When TbCuBe [Imma, orthorhombic] is calculated with r2SCAN (remark: 4f moments left out), the net magnetic moment is 0.00 μB per formula unit.